First-principles data

Task: estimate the r²SCAN+rVV10 with HSE06 band edges result for an As-on-Ga antisite defect in CuAu-type In0.5Ga0.5As.
Answer: number of unpaired spins in charge state +2 0.00, number of unpaired spins in charge state +1 1 and number of unpaired spins in charge state 0 0.00

Task: estimate the DFT-r2SCAN result for Pt2BaGeSb (P21/m, No. 11).
Answer: stiffness coefficient c55 46.7 GPa, stiffness coefficient c66 13.8 GPa and stiffness coefficient c35 2.8 GPa

Q: What does DFT-HSE06 give for Cr at the Hf position in non-crystalline O0.6667Hf0.3333 (remark: this method failed its lab check; a learned potential made the glass)?
A: The site-to-site standard deviation of the ε(+1/0) transition level relative to the valence band maximum is 0.37 eV, the site-to-site standard deviation of the ε(0/-1) transition level relative to the valence band maximum is 0.19 eV, the site-to-site standard deviation of the ε(-1/-2) transition level relative to the valence band maximum is 0.14 eV and the site-to-site standard deviation of the ε(+1/-1) transition level relative to the valence band maximum is 0.16 eV.

Task: estimate the DFT-HSE06 result for MoAg2O2F4 (C2/m, No. 12).
Answer: computed Eg^dir 2.45 eV and computed Eg (with SOC) 2.27 eV

Q: What does r²SCAN+rVV10 give for K2SrAsS4 (P1)?
A: The electron effective mass me* at 9° to [011] is 0.76 m₀, the electron effective mass me* at 22° to [10−1] is 2.1 m₀ and the electron effective mass me* at 12° to [1−11] is 9.7 m₀.

Task: estimate the SCAN+rVV10 result for GaAl6P3As4 (R3m, No. 160).
Answer: cell volume per atom 21.6 A^3/atom

Q: What does r²SCAN+rVV10 give for InTi3S6 (P-3m1)?
A: The ε″ (interband, 3 eV) is 5.5 and the ε″ (interband, 5 eV) is 10.

Q: What does DFT-r2SCAN give for the (0001) surface of TmAg3Cl6 (R-3) (remark: 4f levels left out)?
A: The valence band maximum below the vacuum level is 7.13 eV.

Q: What does DFT-r2SCAN give for RhCoTiSi (Cmmm, No. 65) ((001)-plane biaxial strain: +2%)?
A: The electronic density of states near the Fermi level (within about 0.4 eV) is 0.583 states/eV per atom, the strain energy Es is 13.45 meV/atom and the average of the two in-plane principal stresses (tension taken as positive) is 8.656 GPa.

Task: estimate the DFT-r2SCAN result for GaBiO4 (Cmmm, No. 65).
Answer: density 8.07 g/cm3, energy relative to competing phases 80 meV/atom and cohesive energy 4.10 eV/atom

Q: What does DFT-r2SCAN give for ReCa2O4 (I4/mmm, No. 139)?
A: The cell volume per atom is 12.9 A^3/atom.

Task: estimate the rVV10 result for CuCo2Hf (P4/mmm, No. 123).
Answer: total magnetic moment per atom 0.18 μ_B/atom

Task: estimate the r²SCAN+rVV10 result for Cs2EuNb6Br18 (R-3).
Answer: G-modulus 14.3 GPa, modulus of elasticity in tension 36.0 GPa, Poisson's ratio σ 0.26, density 5.17 g/cm3, bulk modulus B 24.8 GPa and universal anisotropy 0.60

Task: estimate the r²SCAN+U result for MoGd3O7 (P212121, No. 19).
Answer: isochoric specific heat capacity (298 K) 0.324 kJ/(kg K)

Q: What does r²SCAN, with independent particles give for FeNi2S3 (Pmmn, No. 59) (gap: HSE06, wavelength: 193, period: 100, width: 30, height: 150)?
A: The n (film, λ = 193 nm) is 1.92 and the imaginary refractive index k of the film at 193 nm is 1.50.

Task: estimate the DFT-r2SCAN result for Sc5S6 (C2/m, No. 12).
Answer: ħω_p (intraband, unscreened) 4.22 eV, minimum unscreened plasma energy over polarizations 3.76 eV, lowest plasmon excitation energy 1.97 eV, width of the transparent window on the high-energy side of the plasmon 0.74 eV, quasi-static Q_LSPR (−ε1/ε2) at 633 nm 0.02 and solar absorptance at zero transmittance 52 %